Q: What does r2SCAN meta-GGA give for tetragonal CoGa₂S₄ (I4̄2m, tetragonal) (300 K)?
A: The median free path ℓ of the phonons that carry heat is 140 nm, the median vg (heat carriers) is 2.7 km/s and the median relaxation time of heat-carrying phonons is 40 ps.

Task: estimate the r2SCAN meta-GGA result for AgAuF4 (I4/mcm) (at 300 K).
Answer: median free path ℓ of the phonons that carry heat 8.5 nm, median vg (heat carriers) 1.4 km/s and median relaxation time of heat-carrying phonons 4.6 ps

Q: What does r2SCAN meta-GGA give for TmPO4 (I41/amd) (at 300 K)?
A: The median free path ℓ of the phonons that carry heat is 90 nm, the median vg (heat carriers) is 3.4 km/s and the median relaxation time of heat-carrying phonons is 24 ps.

Task: estimate the r2SCAN+U result for tetragonal GaMnMoO₆ (P4₂nm, tetragonal) (300 K).
Answer: median free path ℓ of the phonons that carry heat 65 nm, median vg (heat carriers) 4.2 km/s and median relaxation time of heat-carrying phonons 13 ps